According to PBEsol, Ca2Pd3AgIn4 [P-4m2, #115] has a unit cell volume of 219.5 Å³, a number of atoms in the cell of 10 and a volume per atom of 21.95 Å³. At the r²SCAN level, MnCr2Se3S [Cm, #8] shows a unit-cell volume of 277.8 Å³ and a number of atoms in the cell of 14. At the PBE+U level, Sr3FeCoO6 [R-3c, #167] shows a cell volume (hexagonal axes) of 862.6 Å³ and a number of atoms in the cell of 66. According to r²SCAN, LuY2Pt2 [P4/mbm, #127] has a volume of the unit cell of 232.4 Å³ and a number of atoms in the cell of 10. At the r2SCAN+rVV10 level, Y6TaO12 [R-3, #148] shows a cell volume (hexagonal axes) of 764.9 Å³ and a number of atoms in the cell of 57. According to LDA, PbSnCSe [R3m] has a unit cell volume (hexagonal axes, Z = 3) of 299.0 Å³. According to PBEsol, AgNbS3 [R3c, #161] has a conventional cell volume (hexagonal axes, Z = 6) of 588.4 Å³. According to PBEsol, BaPdGe2 [R-3m, #166] has a volume of the unit cell (hexagonal axes) of 277.5 Å³ and a number of atoms in the cell of 12.